{"formula": "InScMo2O8", "sg": "P-3m1", "xc": "GGA-PBEsol", "cell volume V (Z = 1) [Å³]": 211.1}
{"formula": "Cs3Rh2F9", "sg": "P63/mmc", "xc": "r²SCAN", "cell volume V (28 atoms) [Å³]": 553.8}